| Compound | Space group | Functional | Result |
|---|---|---|---|
| CePmO2I2 | P4mm | r2SCAN+rVV10 | electron effective mass for density of states calculations 2.1 m_e; effective density of states in the conduction band at 300 K 7.5e+19 per cm³; energy offset of the next same-spin conduction band 0.26 eV; spin splitting between the conduction band edges 0.60 eV; valence-band hole effective mass 30 m_e; hole DOS effective mass 11 m_e |
| Sr6As3N | #14 | r2SCAN+rVV10 | electron effective mass for density of states calculations 0.20 m_e; effective density of states in the conduction band at 300 K 2.2e+18 per cm³; energy difference between the first and second conduction bands 0.61 eV; valence-band hole effective mass 2.3 m_e; hole DOS effective mass 4.5 m_e; valence band effective density of states Nv at 300 K 2.4e+20 per cm³ |
| KC3O4N5 | #14 | r²SCAN | electron effective mass for density of states calculations 6.3 m_e; effective density of states in the conduction band at 300 K 4e+20 per cm³; energy difference between the first and second conduction bands 0.00 eV; valence-band hole effective mass 34 m_e; hole DOS effective mass 21 m_e; valence band effective density of states Nv at 300 K 2.4e+21 per cm³ |
| CsHg4I | #216 | r²SCAN | electron effective mass for density of states calculations 0.085 m_e; effective density of states in the conduction band at 300 K 6.2e+17 per cm³; energy difference between the first and second conduction bands 1.72 eV; valence-band hole effective mass 0.93 m_e; hole DOS effective mass 6.3 m_e; valence band effective density of states Nv at 300 K 3.9e+20 per cm³ |
| Cs3Cd2F7 | #139 | r²SCAN | electron effective mass for density of states calculations 0.50 m_e; effective density of states in the conduction band at 300 K 8.8e+18 per cm³; energy difference between the first and second conduction bands 1.13 eV; valence-band hole effective mass 2.3 m_e; hole DOS effective mass 9.8 m_e; valence band effective density of states Nv at 300 K 7.7e+20 per cm³ |
| Ba2As3 | #14 | r2SCAN+rVV10 | electron effective mass for density of states calculations 1.3 m_e; effective density of states in the conduction band at 300 K 3.7e+19 per cm³; energy difference between the first and second conduction bands 0.10 eV; valence-band hole effective mass 1.5 m_e; hole DOS effective mass 2.0 m_e; valence band effective density of states Nv at 300 K 7.4e+19 per cm³ |
| Na2HoTmS4 | P2/m | r²SCAN | electron effective mass for density of states calculations 1.2 m_e; effective density of states in the conduction band at 300 K 3.3e+19 per cm³; energy difference between the first and second conduction bands 0.01 eV; valence-band hole effective mass 0.95 m_e; hole DOS effective mass 1.9 m_e; valence band effective density of states Nv at 300 K 6.5e+19 per cm³ |
| YZnAsS | R-3m | r²SCAN | electron effective mass for density of states calculations 0.41 m_e; effective density of states in the conduction band at 300 K 6.6e+18 per cm³; energy difference between the first and second conduction bands 1.07 eV; valence-band hole effective mass 0.49 m_e; hole DOS effective mass 0.47 m_e; valence band effective density of states Nv at 300 K 8.2e+18 per cm³ |